DFT results

formula & symmetry & system & method & remark & result \\
\hline
MgZnSe₂ & No. 156 & Mgᵢ center, under the most favorable growth conditions for the defect & r2SCAN+rVV10 with HSE06 band edges & further charges may be stable & energy of formation for net charge +2 with the electron chemical potential at the VBM -1.72 eV; energy of formation for net charge +1 with the electron chemical potential at the VBM 0.91 eV; energy of formation for net charge 0 with the electron chemical potential at the VBM 3.65 eV \\
Sr4Ta2O9 & P63/m & interstitial H, in the growth that favours it most & r2SCAN with HSE06 band edges & - & energy of formation for net charge +1 with the electron chemical potential at the VBM -2.26 eV; energy of formation for net charge -1 with the electron chemical potential at the VBM 5.33 eV \\
BaSnS3 & Pnma & Ba vacancy, in the growth that favours it most & r2SCAN+rVV10 with HSE06 band edges & further charges may be stable & energy of formation for net charge +4 with the electron chemical potential at the VBM -0.56 eV; energy of formation for net charge +2 with the electron chemical potential at the VBM 0.10 eV; energy of formation for net charge +1 with the electron chemical potential at the VBM 1.55 eV; energy of formation for net charge 0 with the electron chemical potential at the VBM 1.45 eV; energy of formation for net charge -2 with the electron chemical potential at the VBM 3.40 eV \\
C₁₂H₁₀Cl₂CsN₂O₄ & No. 2 & V(C) center, 2i site at (0.27, 0.86, 0.2), in equilibrium with the host's decomposition products & r2SCAN+rVV10 with HSE06 band edges & - & energy of formation for net charge 0 with the electron chemical potential at the VBM 1.19 eV \\
trirutile-type magnesium bismuthate & - & Tm(Bi) center, in equilibrium with the host's decomposition products & r2SCAN with HSE06 band edges & further charges may be stable & energy of formation for net charge -1 with the electron chemical potential at the VBM 3.95 eV; energy of formation for net charge -2 with the electron chemical potential at the VBM 5.22 eV \\
Cd₃ZnO₄ & No. 31 & Zn(Cd) center, Wyckoff position 4b at (0.25, 0.33, 0.5), most favourable chemical potential limit for the defect & r2SCAN with HSE06 band edges & Its formation energy is below zero at every Fermi level, so either the crystal takes up this defect in bulk, or a competing phase that would limit it isn't listed & energy of formation for net charge 0 with the electron chemical potential at the VBM -0.13 eV \\
LuBiO₃ & No. 15 & Zr(Lu) center, Wyckoff position 4c at (0.25, 0.25, 0), growth conditions giving the defect its lowest formation energy & r2SCAN with HSE06 band edges & - & energy of formation for net charge +1 with the electron chemical potential at the VBM -2.24 eV; energy of formation for net charge 0 with the electron chemical potential at the VBM 1.02 eV; energy of formation for net charge -1 with the electron chemical potential at the VBM 4.56 eV \\
AgSnO(AsO₄) & No. 15 & Sn(Ag) center, in equilibrium with the host's decomposition products & r2SCAN with HSE06 band edges & further charges may be stable & energy of formation for net charge +1 with the electron chemical potential at the VBM 0.74 eV; energy of formation for net charge 0 with the electron chemical potential at the VBM 2.99 eV \\
silver thioarsenate & No. 121 & V(S) center, under the most favorable growth conditions for the defect & r2SCAN with HSE06 band edges & further charges may be stable & energy of formation for net charge 0 with the electron chemical potential at the VBM 0.63 eV \\
La₂Ti₂SiO₉ & No. 12 & P(Si) center, under the most favorable growth conditions for the defect & r2SCAN with HSE06 band edges & further charges may be stable & energy of formation for net charge +1 with the electron chemical potential at the VBM -3.45 eV \\
Ca₂BiGaO₆ & No. 14 & Mg(Ga) center, in equilibrium with the host's decomposition products & r2SCAN with HSE06 band edges & further charges may be stable & energy of formation for net charge -1 with the electron chemical potential at the VBM 2.48 eV \\
Zn₃BeSe₄ & No. 121 & Znᵢ center, under the most favorable growth conditions for the defect & r2SCAN with HSE06 band edges & - & energy of formation for net charge +2 with the electron chemical potential at the VBM -0.55 eV; energy of formation for net charge +1 with the electron chemical potential at the VBM 1.46 eV; energy of formation for net charge 0 with the electron chemical potential at the VBM 3.53 eV; energy of formation for net charge -1 with the electron chemical potential at the VBM 6.66 eV; energy of formation for net charge -2 with the electron chemical potential at the VBM 9.73 eV; energy of formation for net charge -3 with the electron chemical potential at the VBM 13.14 eV \\
zinc hexafluorostannate & No. 148 & Hᵢ center, under the most favorable growth conditions for the defect & r2SCAN with HSE06 band edges & - & energy of formation for net charge +1 with the electron chemical potential at the VBM -3.21 eV; energy of formation for net charge -1 with the electron chemical potential at the VBM 7.86 eV \\
tetradymite Bi₂Te₂S & - & V(S) center, under the most favorable growth conditions for the defect & r2SCAN+rVV10 with HSE06 band edges & further charges may be stable & energy of formation for net charge +2 with the electron chemical potential at the VBM 0.10 eV; energy of formation for net charge +1 with the electron chemical potential at the VBM 0.76 eV; energy of formation for net charge 0 with the electron chemical potential at the VBM 1.42 eV \\
tetradymite-type Sb₂Te₂Se & No. 166 & V(Se) center, under the most favorable growth conditions for the defect & r2SCAN+rVV10 with HSE06 band edges & - & energy of formation for net charge +2 with the electron chemical potential at the VBM 0.83 eV; energy of formation for net charge 0 with the electron chemical potential at the VBM 1.44 eV \\
RbYO₂ & No. 166 & Cl(O) center, under the most favorable growth conditions for the defect & r2SCAN with HSE06 band edges & further charges may be stable & energy of formation for net charge 0 with the electron chemical potential at the VBM 4.22 eV \\